Crystal; Symmetry; Functional; Remark; Result
BaPtSb; #194; r2SCAN; -; "unit cell volume 179.3 Å³; number of atoms in the cell 6"
AgC3Zn5; #156; r2SCAN; -; "unit cell volume 113.1 Å³; number of formula units Z 1"
olivine-type BeF4Na2; -; r²SCAN+rVV10; -; "unit cell volume 337.4 Å³; number of formula units Z 4"
C3Si5; #215; LDA; -; "unit cell volume 98.85 Å³; number of formula units Z 1; volume per atom 12.36 Å³"
CsRbSnI6; I-4m2; vdW-DF2; -; unit cell volume (18 atoms) 864.4 Å³
Ge7SnTe8; #160; r²SCAN+rVV10; -; "unit cell volume (hexagonal axes) 1339 Å³; number of atoms in the cell 48"
ZnLa2C2; I4/mmm; r2SCAN; -; unit cell volume (Z = 2) 198.3 Å³
Al4BiNP2; #25; PBEsol; -; "unit cell volume 155.9 Å³; number of atoms in the cell 8; volume per atom 19.49 Å³"
BaYCuS3; P21/m; r2SCAN; -; "unit cell volume 291.6 Å³; number of formula units Z 2"
CN4SiTa4Zr4; #21; PBEsol; -; unit cell volume (28 atoms) 385.0 Å³
SrPrCuSe3; Pnma; r²SCAN+rVV10; -; "unit cell volume 615.4 Å³; number of atoms in the cell 24"
Cd2HgZnTe4; P1; r2SCAN; -; "unit cell volume (8 atoms) 268.3 Å³; volume per atom 33.54 Å³"
rock salt GeSe; -; optB88-vdW; -; unit cell volume (8 atoms) 187.6 Å³
AsB4P2Sb; #156; PBEsol; -; "unit cell volume 108.4 Å³; number of formula units Z 1; volume per atom 13.55 Å³"
Ge3Pd; #59; PET-OMat-S (machine-learned potential); doubtful: it relaxed to a cell whose proportions differ from the given one's by over 8%; "unit cell volume (8 atoms) 146.3 Å³; volume per atom 18.29 Å³"
BaFe2HfO6; P4/mmm; PBEsol; -; "unit cell volume 104.6 Å³; number of atoms in the cell 10"
InGaSbAs; R3m; r2SCAN; -; "unit cell volume (hexagonal axes) 347.1 Å³; number of formula units Z 3"
rhombohedral BaTiO3; R3m; WC; -; unit cell volume (hexagonal axes, Z = 3) 192.2 Å³
CdN2Zr; #141; PET-MAD-S 1.6 (machine-learned potential); -; "unit cell volume 207.4 Å³; number of formula units Z 4; volume per atom 12.96 Å³"
AsGa2In2Sb3; #6; HISS; -; "unit cell volume 236.4 Å³; number of formula units Z 1; volume per atom 29.56 Å³"
Al2GaInO6; #146; PET-OMat-S (machine-learned potential); -; "unit cell volume (hexagonal axes) 303.6 Å³; number of atoms in the cell 30"
ErAl2; Fd-3m; r2SCAN; -; "unit cell volume (24 atoms) 470.9 Å³; volume per atom 19.62 Å³"
AsCdHZn; #166; MACE-MPA-0 (machine-learned potential); -; "unit cell volume (hexagonal axes, Z = 6) 415.9 Å³; volume per atom 17.33 Å³"
AsGeSe; #52; rVV10; -; "unit cell volume 639.9 Å³; number of formula units Z 8; volume per atom 26.66 Å³"